Computed values

Compound & Space group & Functional & Result \\
\hline
TiNb2Pt & Ama2 & r2SCAN & hull distance 0.0 meV per atom; cohesive energy E$_{c}$ 6.39 eV atom⁻¹; density of states at the Fermi level 0.59 per eV per atom; band value of the electronic specific heat coefficient 5.52 mJ/(mol K²); density ρ 10.6 g/cm³; formation energy per atom including spin-orbit coupling -0.588 eV atom⁻¹ \\
Ga$_{2}$MoTi$_{5}$ & P-4m2 & r2SCAN & hull distance 58 meV per atom; cohesive energy E$_{c}$ 4.67 eV atom⁻¹; density of states at the Fermi level 0.93 per eV per atom; band value of the electronic specific heat coefficient 17.60 mJ/(mol K²); density ρ 6.19 g/cm³ \\
SrCaCu3 & Cmcm & r2SCAN & hull distance 40 meV per atom; cohesive energy E$_{c}$ 3.17 eV atom⁻¹; density of states at the Fermi level 0.44 per eV per atom; band value of the electronic specific heat coefficient 5.20 mJ/(mol K²); density ρ 4.67 g/cm³ \\
Bi$_{2}$Ag$_{2}$SrBa & P-3m1 & r2SCAN+rVV10 & hull distance 0.0 meV per atom; cohesive energy E$_{c}$ 3.36 eV atom⁻¹; density of states at the Fermi level 0.006 per eV per atom; band value of the electronic specific heat coefficient 0.078 mJ/(mol K²); density ρ 7.67 g/cm³; formation energy per atom including spin-orbit coupling -0.737 eV atom⁻¹ \\
Mn$_{8}$La$_{7}$CaO$_{24}$ & Pm & r2SCAN+U & hull distance 0.0 meV per atom; density of states at the Fermi level 0.10 per eV per atom; band value of the electronic specific heat coefficient 9.2 mJ/(mol K²); density ρ 6.40 g/cm³ \\
Cs2LaCu3F12 & R-3m & r2SCAN & hull distance 36 meV per atom; cohesive energy E$_{c}$ 4.22 eV atom⁻¹; density of states at the Fermi level 0.04 per eV per atom; band value of the electronic specific heat coefficient 1.6 mJ/(mol K²); density ρ 4.84 g/cm³ \\
YFe4B4 & P42/n & r2SCAN & hull distance 40 meV per atom; cohesive energy E$_{c}$ 5.63 eV atom⁻¹; density of states at the Fermi level 0.39 per eV per atom; band value of the electronic specific heat coefficient 8.28 mJ/(mol K²); density ρ 6.24 g/cm³ \\
Sn$_{4}$Ir$_{3}$NiCa$_{2}$ & P-4m2 & r2SCAN & hull distance 65 meV per atom; cohesive energy E$_{c}$ 4.78 eV atom⁻¹; density of states at the Fermi level 0.58 per eV per atom; band value of the electronic specific heat coefficient 13.6 mJ/(mol K²); density ρ 9.31 g/cm³; formation energy per atom including spin-orbit coupling -0.441 eV atom⁻¹ \\
ordered Ba$_{0.5}$Sr$_{0.5}$In & Fm-3m & r2SCAN & hull distance 46 meV per atom; cohesive energy E$_{c}$ 2.68 eV atom⁻¹; density of states at the Fermi level 0.57 per eV per atom; band value of the electronic specific heat coefficient 2.70 mJ/(mol K²); density ρ 5.22 g/cm³ \\
FePuC$_{2}$ & P4/nmm & r2SCAN & hull distance 90 meV per atom; cohesive energy E$_{c}$ 5.89 eV atom⁻¹; density of states at the Fermi level 0.46 per eV per atom; band value of the electronic specific heat coefficient 4.28 mJ/(mol K²); density ρ 11.36 g/cm³; formation energy per atom including spin-orbit coupling -0.133 eV atom⁻¹ \\
Sn$_{7}$Au$_{2}$Sr$_{3}$ & P2/m & r2SCAN & hull distance 59 meV per atom; cohesive energy E$_{c}$ 3.42 eV atom⁻¹; density of states at the Fermi level 0.32 per eV per atom; band value of the electronic specific heat coefficient 9.1 mJ/(mol K²); density ρ 7.32 g/cm³; formation energy per atom including spin-orbit coupling -0.505 eV atom⁻¹ \\
Ca5MgGa4 & P4/mmm & r2SCAN & hull distance 59 meV per atom; cohesive energy E$_{c}$ 2.75 eV atom⁻¹; density of states at the Fermi level 0.48 per eV per atom; band value of the electronic specific heat coefficient 11.3 mJ/(mol K²); density ρ 3.27 g/cm³ \\
AlGaCu$_{2}$Ir$_{2}$Ti$_{2}$ & P-4m2 & r2SCAN & hull distance 47 meV per atom; cohesive energy E$_{c}$ 5.37 eV atom⁻¹; density of states at the Fermi level 0.82 per eV per atom; band value of the electronic specific heat coefficient 15.52 mJ/(mol K²); density ρ 10.49 g/cm³; formation energy per atom including spin-orbit coupling -0.635 eV atom⁻¹ \\
Ni$_{2}$ScSb & P6$_{3}$/mmc & r2SCAN & hull distance 140 meV per atom; cohesive energy E$_{c}$ 4.57 eV atom⁻¹; density of states at the Fermi level 0.74 per eV per atom; band value of the electronic specific heat coefficient 6.96 mJ/(mol K²); density ρ 7.52 g/cm³; formation energy per atom including spin-orbit coupling -0.597 eV atom⁻¹ \\
ZnPdSr & Pnma & r2SCAN & hull distance 0.0 meV per atom; cohesive energy E$_{c}$ 3.02 eV atom⁻¹; density of states at the Fermi level 0.37 per eV per atom; band value of the electronic specific heat coefficient 2.64 mJ/(mol K²); density ρ 6.46 g/cm³ \\
Co$_{2}$HfMg & P4/mmm & r2SCAN & hull distance 66 meV per atom; cohesive energy E$_{c}$ 4.54 eV atom⁻¹; density of states at the Fermi level 0.29 per eV per atom; band value of the electronic specific heat coefficient 2.76 mJ/(mol K²); density ρ 8.84 g/cm³; formation energy per atom including spin-orbit coupling -0.164 eV atom⁻¹ \\